First-principles data

Formula & Space group & Functional & Result \\
\hline
CsPt₈Si₈ & I4₁/a & r²SCAN & volume of the unit cell 1302 Å³; number of formula units Z 4 \\
Mn₃AgZn₄ & Cmmm & GGA-PBEsol & volume of the unit cell 215.1 Å³; number of atoms in the cell 16; volume per atom 13.44 Å³ \\
SrNi₂As₂ & P4/nmm & GGA-PBEsol & volume of the unit cell (Z = 2) 168.0 Å³; volume per atom 16.80 Å³ \\
Mg₂STe & P4̄m2 & PET-MAD-S 1.6 (machine-learned potential) & volume of the unit cell (4 atoms) 110.9 Å³ \\
BaMgCuAs₂ & I4̄m2 & PET-OMAD-S (machine-learned potential) & volume of the unit cell (10 atoms) 221.7 Å³ \\
TaNb₃O₈ & Cmmm & MACE-MPA-0 (machine-learned potential) & volume of the unit cell (24 atoms) 292.8 Å³ \\
Al₂Cr₄O₉ & P3̄c1 & HSE & volume of the unit cell 277.2 Å³; number of atoms in the cell 30 \\
C4H5CuN2S3 & P21/c & r²SCAN+rVV10 & volume of the unit cell (Z = 4) 732.0 Å³; volume per atom 12.20 Å³ \\
Mg₆STe₃Se₂ & C2/m & PET-OMat-S (machine-learned potential) & volume of the unit cell 560.0 Å³; number of formula units Z 2 \\
Sr3LaO4 & C2/m & r²SCAN & volume of the unit cell 273.4 Å³; number of atoms in the cell 16 \\
Li₃AlGeO₅ & Pna2₁ & r²SCANh & volume of the unit cell (Z = 4) 409.6 Å³ \\
magnesium telluride (MgTe) & P4₂/mnm & WC & volume of the unit cell (8 atoms) 278.9 Å³ \\